Calculated properties

r2SCAN gives TbNbO<sub>4</sub> in I4<sub>1</sub>/amd, tetragonal a cell volume V of 352.8 Å³ and a number of formula units Z of 4.

r²SCAN+D3(BJ) predicts that GeTe in Pmma has a cell volume V (Z = 2) of 136.9 Å³.